DFT results

crystal & space group & theory & result \\
\hline
Y2IrAl7Ge4 & P-421m & r²SCAN & yttrium electric field gradient (V_zz) -2.21 ×10²¹ V/m²; η of the EFG at Y 0.39 \\
Na2Ag2HfTe4 & C2/m & r2SCAN+rVV10 & sodium electric field gradient (V_zz) 0.46 ×10²¹ V/m²; η of the EFG at Na 0.32; Na quadrupolar coupling magnitude 1.16 MHz; highest-frequency Na NQR line 0.588 MHz; silver electric field gradient (V_zz) 0.60 ×10²¹ V/m²; η of the EFG at Ag 0.01 \\
C24H22N4O8S2 & P-1 & r2SCAN+rVV10 & sulfur electric field gradient (V_zz) 2.21 ×10²¹ V/m²; η of the EFG at S 0.40; S quadrupolar coupling magnitude 3.71 MHz; highest-frequency S NQR line 1.90 MHz \\
Mg3Cu2Al & Fd-3m & r²SCAN & magnesium electric field gradient (V_zz) -1.08 ×10²¹ V/m²; η of the EFG at Mg 0.45; Mg quadrupolar coupling magnitude 5.19 MHz; highest-frequency Mg NQR line 1.50 MHz; copper electric field gradient (V_zz) -0.98 ×10²¹ V/m²; η of the EFG at Cu 0.00 \\
Mg3Co2Si & Fd-3m & r²SCAN & magnesium electric field gradient (V_zz) -1.54 ×10²¹ V/m²; η of the EFG at Mg 0.56; Mg quadrupolar coupling magnitude 7.42 MHz; highest-frequency Mg NQR line 2.11 MHz; cobalt electric field gradient (V_zz) 0.73 ×10²¹ V/m²; η of the EFG at Co 0.00 \\
Na3Np4O12 & R-3 & r2SCAN+U & sodium electric field gradient (V_zz) 1.92 ×10²¹ V/m²; η of the EFG at Na 0.40; Na quadrupolar coupling magnitude 4.84 MHz; highest-frequency Na NQR line 2.48 MHz \\
SrSi(AsO4)2 & C2/m & r²SCAN & arsenic electric field gradient (V_zz) -7.11 ×10²¹ V/m²; η of the EFG at As 0.00; As quadrupolar coupling magnitude 53.5 MHz; highest-frequency As NQR line 26.7 MHz \\
ordered SrIn2Ga1.5Al0.5 & P-4m2 & r²SCAN & strontium electric field gradient (V_zz) 1.60 ×10²¹ V/m²; η of the EFG at Sr 0.28; Sr quadrupolar coupling magnitude 11.8 MHz; highest-frequency Sr NQR line 1.96 MHz; aluminum electric field gradient (V_zz) -1.83 ×10²¹ V/m²; η of the EFG at Al 0.00 \\
YAg3Se3 & R-3 & r²SCAN & silver electric field gradient (V_zz) -3.45 ×10²¹ V/m²; η of the EFG at Ag 0.52; yttrium electric field gradient (V_zz) 2.32 ×10²¹ V/m²; η of the EFG at Y 0.00; selenium electric field gradient (V_zz) 5.91 ×10²¹ V/m²; η of the EFG at Se 0.33 \\
Co2Ni3Rh & C2/m & r²SCAN & rhodium electric field gradient (V_zz) -1.13 ×10²¹ V/m²; η of the EFG at Rh 0.75 \\
thallium(I) formate (TlHCO2) & Pnna & r²SCAN & carbon electric field gradient (V_zz) 4.14 ×10²¹ V/m²; η of the EFG at C 0.42; oxygen electric field gradient (V_zz) -11.8 ×10²¹ V/m²; η of the EFG at O 0.50; O quadrupolar coupling magnitude 7.28 MHz; highest-frequency O NQR line 2.09 MHz \\
C6H14S2Te & P-1 & r2SCAN+rVV10 & tellurium electric field gradient (V_zz) -108 ×10²¹ V/m²; η of the EFG at Te 0.27 \\
CuAlSnS4 & Imma & r²SCAN & copper electric field gradient (V_zz) 0.26 ×10²¹ V/m²; η of the EFG at Cu 0.98; Cu quadrupolar coupling magnitude 1.36 MHz; highest-frequency Cu NQR line 0.782 MHz; aluminum electric field gradient (V_zz) 0.23 ×10²¹ V/m²; η of the EFG at Al 0.73 \\
TaNb3V & C2/m & r²SCAN & tantalum electric field gradient (V_zz) 2.21 ×10²¹ V/m²; η of the EFG at Ta 0.68; Ta quadrupolar coupling magnitude 169 MHz; highest-frequency Ta NQR line 34.5 MHz; vanadium electric field gradient (V_zz) -0.60 ×10²¹ V/m²; η of the EFG at V 0.02 \\
SrV7O12 & C2/m & r2SCAN+U & strontium electric field gradient (V_zz) -1.00 ×10²¹ V/m²; η of the EFG at Sr 0.52; Sr quadrupolar coupling magnitude 7.40 MHz; highest-frequency Sr NQR line 1.21 MHz \\
LaRhZn & P-62m & r²SCAN & lanthanum electric field gradient (V_zz) 6.92 ×10²¹ V/m²; η of the EFG at La 0.22; La quadrupolar coupling magnitude 34.5 MHz; highest-frequency La NQR line 7.36 MHz; zinc electric field gradient (V_zz) 2.93 ×10²¹ V/m²; η of the EFG at Zn 0.05 \\